r2SCAN meta-GGA gives orthorhombic perovskite EuNbO3 a formation energy relative to the convex hull of 22 meV atom⁻¹, a cohesive energy Ec of 6.49 eV atom⁻¹, a density of states at the Fermi energy of 0.33 per eV per atom, a bare linear specific-heat coefficient γb of 3.90 mJ/(mol K²) and a calculated density of 7.51 g/cm3.

r2SCAN meta-GGA gives orthorhombic NiSnSe4 (Imma) a formation energy relative to the convex hull of 77 meV atom⁻¹, a cohesive energy Ec of 3.30 eV atom⁻¹, a density of states at the Fermi energy of 0.20 per eV per atom, a bare linear specific-heat coefficient γb of 2.82 mJ/(mol K²), a calculated density of 5.69 g/cm3 and a formation energy E_f calculated with spin–orbit coupling (SOC) of -0.298 eV atom⁻¹.

r2SCAN meta-GGA predicts that hexagonal TaNi6Al (P63/mmc) has a formation energy relative to the convex hull of 9 meV atom⁻¹, a cohesive energy Ec of 5.34 eV atom⁻¹, a density of states at the Fermi energy of 0.15 per eV per atom, a bare linear specific-heat coefficient γb of 2.88 mJ/(mol K²), a calculated density of 10.16 g/cm3 and a formation energy E_f calculated with spin–orbit coupling (SOC) of -0.406 eV atom⁻¹.

r2SCAN meta-GGA predicts that monoclinic CaPtInSn (C2/m) has a formation energy relative to the convex hull of 0.0 meV atom⁻¹, a cohesive energy Ec of 4.17 eV atom⁻¹, a density of states at the Fermi energy of 0.29 per eV per atom, a bare linear specific-heat coefficient γb of 2.76 mJ/(mol K²), a calculated density of 8.59 g/cm3 and a formation energy E_f calculated with spin–orbit coupling (SOC) of -0.801 eV atom⁻¹.

r2SCAN meta-GGA gives KAm2F8 (C2/m) a formation energy relative to the convex hull of 0.0 meV atom⁻¹, a cohesive energy Ec of 4.82 eV atom⁻¹, a density of states at the Fermi energy of 0.78 per eV per atom, a bare linear specific-heat coefficient γb of 20.4 mJ/(mol K²), a calculated density of 6.78 g/cm3 and a formation energy E_f calculated with spin–orbit coupling (SOC) of -3.750 eV atom⁻¹.

r2SCAN meta-GGA predicts that tetragonal Zr4AuIn3 (P4/mmm) has a formation energy relative to the convex hull of 9 meV atom⁻¹, a cohesive energy Ec of 4.64 eV atom⁻¹, a density of states at the Fermi energy of 0.57 per eV per atom, a bare linear specific-heat coefficient γb of 10.64 mJ/(mol K²), a calculated density of 8.83 g/cm3 and a formation energy E_f calculated with spin–orbit coupling (SOC) of -0.480 eV atom⁻¹.

r2SCAN meta-GGA predicts that tetragonal Mn2NiGaN (P4/mmm) has a formation energy relative to the convex hull of 131 meV atom⁻¹, a cohesive energy Ec of 4.11 eV atom⁻¹, a density of states at the Fermi energy of 0.33 per eV per atom, a bare linear specific-heat coefficient γb of 3.90 mJ/(mol K²) and a calculated density of 7.17 g/cm3.

r2SCAN meta-GGA gives hexagonal Ta2Co3P (P63/mmc) a formation energy relative to the convex hull of 56 meV atom⁻¹, a cohesive energy Ec of 5.99 eV atom⁻¹, a density of states at the Fermi energy of 0.71 per eV per atom, a bare linear specific-heat coefficient γb of 10.02 mJ/(mol K²), a calculated density of 12.88 g/cm3 and a formation energy E_f calculated with spin–orbit coupling (SOC) of -0.415 eV atom⁻¹.

r2SCAN meta-GGA predicts that hexagonal Mg3Rh2Ag3 (P-62m) has a formation energy relative to the convex hull of 115 meV atom⁻¹, a cohesive energy Ec of 3.29 eV atom⁻¹, a density of states at the Fermi energy of 0.32 per eV per atom, a bare linear specific-heat coefficient γb of 6.08 mJ/(mol K²) and a calculated density of 7.41 g/cm3.

r2SCAN meta-GGA predicts that monoclinic Ca8MgZn2 (C2/m) has a formation energy relative to the convex hull of 42 meV atom⁻¹, a cohesive energy Ec of 2.01 eV atom⁻¹, a density of states at the Fermi energy of 0.75 per eV per atom, a bare linear specific-heat coefficient γb of 19.6 mJ/(mol K²) and a calculated density of 2.07 g/cm3.

r2SCAN meta-GGA gives tetragonal VMnRuAl (P4mm) a formation energy relative to the convex hull of 112 meV atom⁻¹, a cohesive energy Ec of 4.88 eV atom⁻¹, a density of states at the Fermi energy of 0.77 per eV per atom, a bare linear specific-heat coefficient γb of 7.28 mJ/(mol K²) and a calculated density of 7.17 g/cm3.

r2SCAN meta-GGA predicts that WPd12 (Im-3) has a formation energy relative to the convex hull of 69 meV atom⁻¹, a cohesive energy Ec of 4.40 eV atom⁻¹, a density of states at the Fermi energy of 0.76 per eV per atom, a bare linear specific-heat coefficient γb of 23.3 mJ/(mol K²), a calculated density of 12.04 g/cm3 and a formation energy E_f calculated with spin–orbit coupling (SOC) of -0.003 eV atom⁻¹.

r²SCAN+rVV10 predicts that orthorhombic Y3ZnC3 (Pmma) has a formation energy relative to the convex hull of 28 meV atom⁻¹, a cohesive energy Ec of 5.86 eV atom⁻¹, a density of states at the Fermi energy of 0.27 per eV per atom, a bare linear specific-heat coefficient γb of 4.48 mJ/(mol K²) and a calculated density of 4.93 g/cm3.

r2SCAN meta-GGA gives TiTaB2 (Amm2) a formation energy relative to the convex hull of 0.0 meV atom⁻¹, a cohesive energy Ec of 7.17 eV atom⁻¹, a density of states at the Fermi energy of 0.36 per eV per atom, a bare linear specific-heat coefficient γb of 3.44 mJ/(mol K²), a calculated density of 9.56 g/cm3 and a formation energy E_f calculated with spin–orbit coupling (SOC) of -0.911 eV atom⁻¹.

r2SCAN meta-GGA predicts that orthorhombic Dy3Ru2Ge3 (Cmcm) has a formation energy relative to the convex hull of 15 meV atom⁻¹, a density of states at the Fermi energy of 0.39 per eV per atom, a bare linear specific-heat coefficient γb of 7.28 mJ/(mol K²) and a calculated density of 9.46 g/cm3.

r2SCAN meta-GGA gives orthorhombic Ca3WN3 (Cmcm) a formation energy relative to the convex hull of 22 meV atom⁻¹, a cohesive energy Ec of 5.17 eV atom⁻¹, a density of states at the Fermi energy of 0.34 per eV per atom, a bare linear specific-heat coefficient γb of 5.67 mJ/(mol K²), a calculated density of 4.97 g/cm3 and a formation energy E_f calculated with spin–orbit coupling (SOC) of -1.079 eV atom⁻¹.

r²SCAN+rVV10 gives orthorhombic Sr2BiSb2 (Immm) a formation energy relative to the convex hull of 4 meV atom⁻¹, a cohesive energy Ec of 3.34 eV atom⁻¹, a density of states at the Fermi energy of 0.42 per eV per atom, a bare linear specific-heat coefficient γb of 4.90 mJ/(mol K²), a calculated density of 6.29 g/cm3 and a formation energy E_f calculated with spin–orbit coupling (SOC) of -0.933 eV atom⁻¹.

r2SCAN meta-GGA gives Ba2MgGa3Sn4 (P-4m2) a formation energy relative to the convex hull of 47 meV atom⁻¹, a cohesive energy Ec of 3.18 eV atom⁻¹, a density of states at the Fermi energy of 0.28 per eV per atom, a bare linear specific-heat coefficient γb of 6.7 mJ/(mol K²), a calculated density of 5.86 g/cm3 and a formation energy E_f calculated with spin–orbit coupling (SOC) of -0.446 eV atom⁻¹.

r2SCAN meta-GGA predicts that tetragonal CaCuAl6 (P4/mmm) has a formation energy relative to the convex hull of 14 meV atom⁻¹, a cohesive energy Ec of 3.66 eV atom⁻¹, a density of states at the Fermi energy of 0.18 per eV per atom, a bare linear specific-heat coefficient γb of 3.44 mJ/(mol K²) and a calculated density of 2.95 g/cm3.

r2SCAN meta-GGA predicts that monoclinic BaGaN (Cm) has a formation energy relative to the convex hull of 120 meV atom⁻¹, a cohesive energy Ec of 3.79 eV atom⁻¹, a density of states at the Fermi energy of 0.34 per eV per atom, a bare linear specific-heat coefficient γb of 2.40 mJ/(mol K²) and a calculated density of 5.10 g/cm3.

r2SCAN meta-GGA predicts that orthorhombic Ti4RuIr3 (Fmmm) has a formation energy relative to the convex hull of 46 meV atom⁻¹, a cohesive energy Ec of 6.68 eV atom⁻¹, a density of states at the Fermi energy of 0.85 per eV per atom, a bare linear specific-heat coefficient γb of 16.08 mJ/(mol K²), a calculated density of 12.21 g/cm3 and a formation energy E_f calculated with spin–orbit coupling (SOC) of -0.879 eV atom⁻¹.

r2SCAN meta-GGA gives monoclinic Pd8SbAs2 (C2/m) a formation energy relative to the convex hull of 11 meV atom⁻¹, a cohesive energy Ec of 4.13 eV atom⁻¹, a density of states at the Fermi energy of 0.33 per eV per atom, a bare linear specific-heat coefficient γb of 8.6 mJ/(mol K²), a calculated density of 10.68 g/cm3 and a formation energy E_f calculated with spin–orbit coupling (SOC) of -0.387 eV atom⁻¹.

r2SCAN meta-GGA predicts that Ti4FeCo3 (P4/mmm) has a formation energy relative to the convex hull of 0.0 meV atom⁻¹, a cohesive energy Ec of 5.07 eV atom⁻¹, a density of states at the Fermi energy of 0.53 per eV per atom, a bare linear specific-heat coefficient γb of 9.92 mJ/(mol K²) and a calculated density of 6.62 g/cm3.

r²SCAN+rVV10 predicts that orthorhombic La2InTe (Pmmm) has a formation energy relative to the convex hull of 102 meV atom⁻¹, a cohesive energy Ec of 4.56 eV atom⁻¹, a density of states at the Fermi energy of 0.69 per eV per atom, a bare linear specific-heat coefficient γb of 6.48 mJ/(mol K²), a calculated density of 6.28 g/cm3 and a formation energy E_f calculated with spin–orbit coupling (SOC) of -1.158 eV atom⁻¹.